crystal	symmetry	system	functional	result
matlockite-type BaHBr (001) covered by tetragonal MnF2 (100)	-	-	r2SCAN+rVV10 with HSE06 band edges	valence offset (film less substrate) -0.900 eV; conduction offset (film less substrate) -0.163 eV
tetragonal Ru4Sc3Ta	I4/mmm, #139	(102) slab	r2SCAN	surface energy 2.47 J/m2
tetragonal As4Cd2GeSi	I-4, #82	P-for-Si substitution (P_Si)	DD-RSH-CAM	transition level above valence band (+1/0) 1.09 eV; transition level below conduction band (+1/0) 0.00 eV
monoclinic ClCs4FTe	P2_1/m, #11	-	r2SCAN+rVV10	volume 40.1 Å³/atom